[DFT (r2SCAN)] ThCr2Si2-type SmCo₂P₂: ε1 at 633 nm = 4.2, dielectric loss factor ε″ at 633 nm wavelength = 17
[DFT (r2SCAN)] Sc₂Mg₃Au₂Zn [P4̄m2]: ε1 at 633 nm = -3.7, dielectric loss factor ε″ at 633 nm wavelength = 11
[DFT (r2SCAN)] WRu₃ [Imm2]: ε1 at 633 nm = 0.94, dielectric loss factor ε″ at 633 nm wavelength = 44
[DFT (r2SCAN)] Pt₅SiSb [P4/mmm]: ε1 at 633 nm = 3.2, dielectric loss factor ε″ at 633 nm wavelength = 28